We ran r2SCAN+U+rVV10 on nickel dioxide (No. 194) and found that its conduction-band effective mass is 1.10 mₑ.
We ran HSE06 on Au₂KP (No. 122) (ε_biax = +0.75% in the (001) plane) (remark: doubtful) and found that its conduction-band effective mass is 0.20 mₑ.
We ran r2SCAN+U on Ni₂AgK₃F₉ (No. 12) and found that its conduction-band effective mass is 1.60 mₑ.
We ran LAK on In₂Al₃Y₃N₈ (No. 10) and found that its conduction-band effective mass is 0.77 mₑ.
When C15H11Br2N3Zn (C2/c) is calculated with r2SCAN+rVV10, the conduction-band effective mass is 5.60 mₑ.
We ran PBEsol on disodium cyanamide (No. 12) (ε_biax = -1% in the (001) plane) and found that its conduction-band effective mass is 0.68 mₑ.
We ran r2SCAN+U+rVV10 on MoMgCsCl₆ (No. 149) and found that its conduction-band effective mass is 9.40 mₑ.
When CuYLa₂Te₅ (No. 36) is calculated with r2SCAN+rVV10, the conduction-band effective mass is 0.47 mₑ.
We ran SCAN+rVV10 on Cs2CdSeS (Ima2) and found that its conduction-band effective mass is 0.28 mₑ.
When RbCdP (P4/nmm) is calculated with TM, the conduction-band effective mass is 0.13 mₑ.
We ran r2SCAN+D3(BJ) on ZrSn2S6 (P-31c) and found that its conduction-band effective mass is 0.53 mₑ.
When BiRhHf (No. 216) is calculated with rSCAN, the conduction-band effective mass is 0.19 mₑ.
We ran LDA on YLiBr₄ (No. 12) (remark: doubtful) and found that its conduction-band effective mass is 1.03 mₑ.
We ran r2SCAN on alpha-rhodium(III) oxide and found that its conduction-band effective mass is 2.30 mₑ.
When PdMnBr₆ (No. 12) is calculated with r2SCAN+U+rVV10, the conduction-band effective mass is 0.81 mₑ.
When TlCs₂Cl₅ (No. 107) (ε = +1.5% along [110], all other strain components zero) is calculated with HSE06, the conduction-band effective mass is 0.73 mₑ.